Simulation summary

compound & space group & functional & conventional cell volume [Å³] & number of atoms in the cell & volume per atom [Å³] \\
\hline
V$_{2}$MoO$_{8}$ & #1 & r2SCAN+rVV10 & 180.7 & 11 & 16.43 \\